According to r2SCAN+rVV10, La3PN5 (P-1) has a volume of the conventional unit cell (Z = 2) of 268.2 Å³ and a volume per atom of 14.90 Å³.
At the LDA level, GeTiTe3 (R-3) shows a volume of the conventional unit cell (hexagonal axes) of 782.7 Å³, a number of formula units Z of 6 and a volume per atom of 26.09 Å³.
According to r²SCAN, K10LaSi3O12(NO3) (R3) has a volume of the conventional unit cell (hexagonal axes, 90 atoms) of 1519 Å³.
At the r2SCAN+U level, Cs7Ni2Cl11 (C2/m) shows a volume of the conventional unit cell of 1315 Å³ and a number of formula units Z of 2.